compound & symmetry & method & result \\
\hline
rhombohedral La6CoRh2Ir & R3 & r2SCAN & volume of the conventional unit cell (hexagonal axes) 867.6 Å³; number of formula units Z 3 \\
monoclinic BaTiAs2O8 & C2/m & r2SCAN & cell volume V (Z = 2) 355.9 Å³; volume per atom 14.83 Å³ \\
tetragonal MgCdY6In4 & P4/mmm & HSE12 & volume of the unit cell 317.0 Å³; number of atoms in the cell 12 \\
tetragonal Ti4Ta2CoNi & P4/mmm & PBEsol & cell volume 119.2 Å³; number of formula units Z 1; volume per atom 14.90 Å³ \\
tetragonal Cu2ZnPbTe4 & I-42m & LDA & unit cell volume 450.0 Å³; number of atoms in the cell 16 \\
AuCu3-type LaPd3 & - & PBE & unit-cell volume (4 atoms) 75.70 Å³ \\
orthorhombic AlB4N5 & Imm2 & GFN1-xTB (tight binding) & unit cell volume (20 atoms) 137.7 Å³ \\
Pd2CuIn & I4/mmm & r2SCAN & volume of the conventional unit cell 121.8 Å³; number of atoms in the cell 8 \\
AgGaGeSe4 & I-4 & MACE-MPA-0 (machine-learned potential) & cell volume 367.9 Å³; number of atoms in the cell 14 \\
L10 PdNi & P4/mmm & SevenNet-l3i5 (machine-learned potential) & volume of the unit cell (Z = 1) 26.74 Å³ \\
rhombohedral InAlSe3 & R3c & PET-OMAD-S (machine-learned potential) & volume of the conventional unit cell (hexagonal axes) 679.7 Å³; number of atoms in the cell 30 \\
trigonal RbAg3HgS2 & P-3m1 & r2SCAN & unit cell volume (7 atoms) 210.5 Å³ \\
orthorhombic MoW2S9 & Cmmm & GFN1-xTB (tight binding) & unit cell volume (24 atoms) 660.5 Å³; volume per atom 27.52 Å³ \\
B1 aluminum nitride & - & PBEsol & cell volume V (8 atoms) 66.20 Å³; volume per atom 8.274 Å³ \\
tetragonal LaAu2In2 & I4/mmm & r2SCAN & cell volume V 240.4 Å³; number of atoms in the cell 10 \\
face-centered cubic erbium & - & PBEsol & unit-cell volume (4 atoms) 121.2 Å³; volume per atom 30.31 Å³ \\